| compound | symmetry | case | theory | remark | result | experiment |
|---|---|---|---|---|---|---|
| Bi5Fe2O12 | C2/m | - | r2SCAN | - | density of states at the Fermi energy including spin-orbit interaction 0.20 per eV per atom | - |
| LiCa4In3 | R32 | - | r2SCAN | - | E_form -0.50 eV/atom | - |
| Y4Nb2Sn3C3 | C2/c | - | r2SCAN | - | cell volume per atom 19.6 Å3/atom | - |
| Cu2TiSe3 | C2/m | N on Se's site, site 4i at 0.09 0 0.84 | r²SCAN with HSE06 band edges | - | charge-state transition level (0/-1) referenced to the VBM 0.03 eV; charge-state transition level (0/-1) under the CBM 0.81 eV | - |
| CrRh5Pt6 | Immm | - | r2SCAN | - | net magnetic moment μ 0.08 Bohr magnetons per atom | - |
| HfZrMoPd | F-43m | - | r2SCAN | - | 450 nm reflectance 51 %; 550 nm reflectance 57 %; 633 nm reflectance 60 %; 650 nm reflectance 62 % | - |
| La2Pd12Si7 | P-3 | - | r2SCAN | - | zz component of the La electric-field-gradient tensor in its principal axis system -3.11 ×10²¹ V/m²; (V_xx − V_yy)/V_zz at the La site 0.00; La NQCC (absolute value) 15.5 MHz; highest zero-field quadrupole resonance frequency of the La nuclei 3.32 MHz | - |
| Ag3(AsF6)Cl2 | C2/m | - | r2SCAN | - | distance to the convex hull 1 meV/atom; atomisation energy per atom 3.21 eV/atom; density 4.68 g cm⁻³ | - |
| BaCaIr4 | F-43m | (110) surface | r2SCAN | - | vacuum work function 3.60 eV | - |
| K4Au2BiSb | Amm2 | - | r²SCAN+rVV10 | - | B/G ratio 2.27; v_l 2.40 km s⁻¹; S-wave velocity V_S 1.27 km s⁻¹; average sound velocity 1.42 km s⁻¹; Debye temperature θ_D 131 K; lower limit of lattice thermal conductivity 0.26 W m-1 K-1 | - |
| InGaBP3 | P6_3mc | - | HSE06 | - | calculated bandgap 0.68 eV | - |
| K3LuGe2O7 | P63/mmc | - | r²SCAN shifted to the HSE06 gap | - | lowest photon energy with direct absorption coefficient α_dir ≥ 1 μm⁻¹ 5.12 eV; calculated E_onset − E_g 0.28 eV; lowest photon energy with direct absorption coefficient α_dir ≥ 10 μm⁻¹ 6.45 eV; direct absorption coefficient at 589 nm 0.00 per μm; ideal PCE at 0.5 μm absorber thickness (direct transitions only) 0.0 % | - |
| ScIn2CrO6 | R3 | at T = 300 K | r²SCAN+U | - | cubic anharmonicity of the forces at classical thermal amplitudes as a percentage of the harmonic term 15; percentage share of four-phonon interactions in the scattering of heat-conducting phonons 4; coherence contribution to lattice thermal conductivity in percent 2 | - |
| HfTi2Ni4As4 | Pm | - | r2SCAN | - | 46 component of the elastic stiffness tensor in Voigt notation 2.8 GPa | - |
| Li3ErSc2Se6 | C2/m | - | r2SCAN | - | m_h* (∥ b) 0.68 m_e; hole effective mass at 2° from the a axis 0.70 m_e; m* of holes at 2° from the normal to (001) 1.0 m_e | - |
| Sc3BO6 | Cmc2_1 | - | r2SCAN | - | centroid of the Sc-projected phonon DOS 285 cm^-1; centroid of the B-projected phonon DOS 773 cm^-1; centroid of the O-projected phonon DOS 482 cm^-1 | - |
| RbGd3F10 | P6_3mc | at T = 300 K | r2SCAN | - | κ_L along a 1.6 W m-1 K-1; κ_L along b 1.6 W m-1 K-1; lattice thermal conductivity κ_l in the c direction 1.6 W m-1 K-1 | - |
| K2NaInCl4 | P2/m | - | r²SCAN+rVV10 | - | m_e* along b 0.59 m_e; electron effective mass in a direction tilted 6 degrees from the c axis 0.63 m_e; m_e* (6° from a*) 1.4 m_e | - |
| Nb5SnGe2 | Fmmm | point defect Sn(i)⁰, 32-atom cell, μ_i = μ_i(pure element) | r2SCAN | - | ΔE_f 5.30 eV | - |
| AlSb | F-43m | - | r²SCAN+rVV10 shifted to the HSE06 gap | - | n(0) 3.16; ε_inf 10.0; n at 589 nm 3.69; lowest photon energy with direct absorption coefficient α_dir ≥ 1 μm⁻¹ 2.37 eV; calculated E_onset − E_g 0.61 eV; lowest photon energy with direct absorption coefficient α_dir ≥ 10 μm⁻¹ 2.84 eV | refractive index = 3.4 (zincblende, at 785 nm), electronic permittivity = 10.2 (cubic) |
| hexagonal Laves phase WBe2 (10-10) surface | - | top layer 2 Be, then 2 Be and W2Be | r2SCAN | - | vacuum work function 4.87 eV | - |
| T′-phase neodymium cuprate | - | at T = 300 K | r2SCAN | - | frequency at 50% cumulative lattice thermal conductivity 86 cm^-1; frequency at 90% cumulative lattice thermal conductivity 405 cm^-1 | - |
| MgSbS2I | C2/m | - | r2SCAN | - | directionally averaged hole effective mass (harmonic mean) 0.715 m_e; highest zone-center phonon frequency of the computed cell 342.4 cm^-1 | - |
| Bi2Sn2Te5 | P-3m1 | conduction-band electrons | r²SCAN with spin–orbit coupling | The undoped crystal's own electrons and holes change the coefficient by 10 μV/K or more up to 10¹⁹ per cm³ at 300 K, up to 10²⁰ at 600 K and up to 10²⁰ at 900 K, and the second set's often at heavier doping and lower temperature too. Those values, of which some even have their sign reversed, hang on the overlap, and on giving electrons and holes the same relaxation time. r2SCAN can close a real gap. HSE06 gives these bands no gap | maximum S²σ/τ at 300 K 6.9 ×10¹⁰ W/(m K² s) | - |
| wurtzite ZnO | P63mc | interstitial Mn, in the growth that favours it most | r²SCAN with HSE06 band edges | further charges may be stable | defect formation energy at the valence band maximum (q = +4) -2.58 eV; defect formation energy at the valence band maximum (q = +3) -2.41 eV | - |
| NbAuAl | P6_3/mmc | - | WC | - | electronic DOS in a window of about ±0.2 eV centered on the Fermi energy 0.669 states/eV per atom | - |
| B3N3H3Br3 | Pnma | - | r²SCAN+rVV10 | without LO-TO splitting | highest-frequency Γ mode without LO–TO splitting 3537 cm^-1 | - |
| Sc5Ga | Cm | - | r2SCAN | - | worst-axis ρ_0λ 319 ×10⁻¹⁶ Ω m² | - |
| CsKPtTe2 | Imm2 | - | HISS | - | Debye temperature from elastic constants 119.9 K | - |
| Cs2K2Cu3Ag | Pmm2 | - | PET-OMAD-S (machine-learned potential) | - | v_t (polycrystal) 1.145 km s⁻¹; Debye temperature from elastic constants 116.4 K | - |
| Mg6InGa5 | C2/m | neutral Mg vacancy (next to 6 Ga, 2 In and 4 Mg), 24-atom cell, from the pure elements | r²SCAN+D3(BJ)-ATM | - | ΔE_f 0.67 eV | - |
| GdRuCu | Imma | - | r2SCAN | - | E_form -0.24 eV/atom | - |